{"compound": "C14H20O4", "space_group": "P-1", "method": "r2SCAN+rVV10", "me* (3° from [110]) [m0]": 4.2, "me* (3° from [11̄0]) [m0]": 12}
{"compound": "MgHgI₂", "space_group": "R3̄m, no. 166", "method": "r2SCAN+rVV10", "in-plane (ab) electron effective mass [m0]": 0.34, "electron effective mass along the c axis [m0]": 0.75}
{"compound": "C₇H₅BrO₂", "space_group": "P2₁/c, no. 14", "method": "r2SCAN+rVV10", "electron effective mass me* along the a direction [m0]": 5.8, "electron m* (∥ b) [m0]": 6.4}
{"compound": "C₂S₂Cl₄", "space_group": "P2₁/c, no. 14", "method": "r2SCAN+rVV10", "electron effective mass m* parallel to the reciprocal axis a* [m0]": 3.5, "electron effective mass along the c axis [m0]": 4.0, "electron m* (∥ b) [m0]": 5.2}
{"compound": "BaSmCuO₂(BO₃)", "space_group": "P4bm, no. 100", "method": "r²SCAN", "in-plane (ab) electron effective mass [m0]": 0.68, "electron effective mass along the c axis [m0]": 38}
{"compound": "TlPbInCl₆", "space_group": "P312, no. 149", "method": "r2SCAN+rVV10", "in-plane (ab) electron effective mass [m0]": 0.97, "electron effective mass along the c axis [m0]": 0.84}
{"compound": "BaMg₅Sb₄", "space_group": "P3̄m1, no. 164", "method": "r2SCAN+rVV10", "in-plane (ab) electron effective mass [m0]": 0.26, "electron effective mass along the c axis [m0]": 0.68}
{"compound": "Sr3Ca4Sn4", "space_group": "Immm", "method": "r²SCAN", "electron m* (∥ b) [m0]": 0.18, "electron effective mass me* along the a direction [m0]": 1.6, "electron effective mass along the c axis [m0]": 8.4}
{"compound": "RbNaLiP", "space_group": "R3m, no. 160", "method": "r2SCAN+rVV10", "in-plane (ab) electron effective mass [m0]": 0.20, "electron effective mass along the c axis [m0]": 0.18}
{"compound": "SrAg₂HgBr₆", "space_group": "R3, no. 146", "method": "r2SCAN+rVV10", "in-plane (ab) electron effective mass [m0]": 0.36, "electron effective mass along the c axis [m0]": 0.45}
{"compound": "lithium hexafluororhodate(IV)", "space_group": "P4₂/mnm, no. 136", "method": "r²SCAN", "in-plane (ab) electron effective mass [m0]": 16, "electron effective mass along the c axis [m0]": 7.7}
{"compound": "LiTa3O8", "space_group": "C2/c", "method": "r²SCAN", "effective mass of electrons at an angle of 6° to the normal of the (100) plane [m0]": 0.88, "electron m* (∥ b) [m0]": 1.7, "electron effective mass at 6° from the c axis [m0]": 2.2}
{"compound": "K3Sc(PO4)2", "space_group": "P-3", "method": "r²SCAN", "in-plane (ab) electron effective mass [m0]": 2.2, "electron effective mass along the c axis [m0]": 14}
{"compound": "SnSb₂F₈", "space_group": "C2/m, no. 12", "method": "r2SCAN+rVV10", "me* (20° from [101]) [m0]": 0.87, "electron m* (∥ b) [m0]": 1.3, "me* (24° from [101̄]) [m0]": 8.1}
{"compound": "Fr₂Rb₂OAt₂", "space_group": "I4/mmm, no. 139", "method": "r2SCAN+rVV10", "in-plane (ab) electron effective mass [m0]": 0.27, "electron effective mass along the c axis [m0]": 0.29}
{"compound": "Sr₃PbBr₆Cl₂", "space_group": "C2/m, no. 12", "method": "r2SCAN+rVV10", "electron m* (∥ b) [m0]": 0.49, "electron effective mass me* at 5° from a [m0]": 1.2, "electron effective mass at 5° from c* [m0]": 3.8}